Compound; Space group; Functional; Volume of the unit cell (32 atoms) [Å³]; Volume per atom [Å³]
Rb4K2AsP; C2/m; SG4; 1246; 38.93